Calculated properties

r²SCAN run on Sc₁₂Mg₃Zr in #123 finished: shear modulus μ = 31.2 GPa, Young's modulus E = 78.6 GPa, Poisson ratio (ν) = 0.26, density ρ = 2.99 g cm⁻³, bulk modulus = 54.2 GPa, Ranganathan–Ostoja-Starzewski anisotropy index = 1.3